- NiMn₂O₆ (C2/m): r2SCAN+U+rVV10 elastic tensor component C46 -5.4 GPa
- Ta₅B₂P (I4/mcm): r²SCAN elastic tensor component C11 525 GPa, elastic tensor component C12 134 GPa, elastic tensor component C13 152 GPa, elastic tensor component C33 478 GPa, elastic tensor component C44 200 GPa, elastic tensor component C66 163 GPa
- Ca₄Ti₄O₁₁ (Pm): r2SCAN+U elastic tensor component C46 -8.9 GPa
- Ti₈PdZn₃ (P4/mmm): r²SCAN elastic tensor component C11 202 GPa, elastic tensor component C12 70.2 GPa, elastic tensor component C13 116 GPa, elastic tensor component C33 146 GPa, elastic tensor component C44 112 GPa, elastic tensor component C66 55.3 GPa
- Re₆P₁₃ (R3̄): r²SCAN elastic tensor component C11 358 GPa, elastic tensor component C12 107 GPa, elastic tensor component C13 90.3 GPa, elastic tensor component C33 376 GPa, elastic tensor component C44 96.2 GPa, elastic tensor component C14 -28.6 GPa
- ahlfeldite (NiSeO₃·2H₂O): r2SCAN+U elastic tensor component C44 36.2 GPa, elastic tensor component C55 22.4 GPa, elastic tensor component C66 24.2 GPa, elastic tensor component C15 6.0 GPa, elastic tensor component C25 -8.5 GPa, elastic tensor component C35 2.7 GPa
- Ti₃TaPd₂ (P4/mmm): r²SCAN elastic tensor component C11 216 GPa, elastic tensor component C12 110 GPa, elastic tensor component C13 153 GPa, elastic tensor component C33 173 GPa, elastic tensor component C44 77.0 GPa, elastic tensor component C66 38.7 GPa
- SrMn2(PO4)2 (P-1): r2SCAN+U elastic tensor component C45 -5.7 GPa, elastic tensor component C46 -3.7 GPa, elastic tensor component C56 2.5 GPa
- YPS₄ (P2₁/c): r2SCAN+rVV10 elastic tensor component C46 -6.8 GPa
- Pb₃(SeO₃)₂I₂ (C2/c): r²SCAN elastic tensor component C46 0.2 GPa
- Er₂AlSi₂ (Immm): r²SCAN elastic tensor component C44 68.7 GPa, elastic tensor component C55 91.7 GPa, elastic tensor component C66 66.4 GPa
- SrP₂S₆ (C2/c): r2SCAN+rVV10 (remark: elastically unstable) elastic tensor component C11 49.9 GPa, elastic tensor component C12 17.4 GPa, elastic tensor component C13 5.1 GPa, elastic tensor component C22 43.5 GPa, elastic tensor component C23 28.5 GPa, elastic tensor component C33 66.8 GPa
- Ag₂ScAlSe₄ (Pmn2₁): r2SCAN+rVV10 elastic tensor component C11 65.1 GPa, elastic tensor component C12 40.5 GPa, elastic tensor component C13 35.0 GPa, elastic tensor component C22 62.5 GPa, elastic tensor component C23 40.2 GPa, elastic tensor component C33 65.7 GPa
- Zr₄Pd₂In₅ (P2/m): r²SCAN elastic tensor component C46 3.1 GPa
- BaNiSn (C2/m): r²SCAN elastic tensor component C11 44.6 GPa, elastic tensor component C12 20.8 GPa, elastic tensor component C13 11.5 GPa, elastic tensor component C22 108 GPa, elastic tensor component C23 22.2 GPa, elastic tensor component C33 51.7 GPa
- SrTaON2 (C2/m): r²SCAN elastic tensor component C44 45.5 GPa, elastic tensor component C55 38.1 GPa, elastic tensor component C66 64.1 GPa, elastic tensor component C15 9.2 GPa, elastic tensor component C25 -4.3 GPa, elastic tensor component C35 -1.4 GPa
- HfZr2TaN4 (P2/m): r²SCAN elastic tensor component C11 489 GPa, elastic tensor component C12 165 GPa, elastic tensor component C13 210 GPa, elastic tensor component C22 490 GPa, elastic tensor component C23 208 GPa, elastic tensor component C33 440 GPa
- BaN2 (C2/c): r²SCAN elastic tensor component C11 88.2 GPa, elastic tensor component C12 35.2 GPa, elastic tensor component C13 40.9 GPa, elastic tensor component C22 94.3 GPa, elastic tensor component C23 44.9 GPa, elastic tensor component C33 81.6 GPa
- Hf2PtAu (P21/m): r²SCAN elastic tensor component C11 279 GPa, elastic tensor component C12 135 GPa, elastic tensor component C13 117 GPa, elastic tensor component C22 269 GPa, elastic tensor component C23 163 GPa, elastic tensor component C33 201 GPa
- YbCu₄Ag (F4̄3m): r²SCAN elastic tensor component C11 164 GPa, elastic tensor component C12 83.2 GPa, elastic tensor component C44 39.8 GPa
- TlSmP₂Se₆ (P2₁): r2SCAN+rVV10 and r2SCAN elastic tensor component C46 2.3 GPa
- Sr₂Pb₂HoCu₃O₈ (P2₁/c): r²SCAN elastic tensor component C11 177 GPa, elastic tensor component C12 52.9 GPa, elastic tensor component C13 51.7 GPa, elastic tensor component C22 214 GPa, elastic tensor component C23 76.9 GPa, elastic tensor component C33 209 GPa
- ZrFe2Zn20 (Fd-3m): r²SCAN elastic tensor component C11 160 GPa, elastic tensor component C12 75.3 GPa, elastic tensor component C44 61.7 GPa
- ordered TlI₀.₄Br₀.₆ (C2/m): r2SCAN+rVV10 elastic tensor component C11 28.2 GPa, elastic tensor component C12 19.9 GPa, elastic tensor component C13 10.3 GPa, elastic tensor component C22 22.6 GPa, elastic tensor component C23 11.1 GPa, elastic tensor component C33 29.9 GPa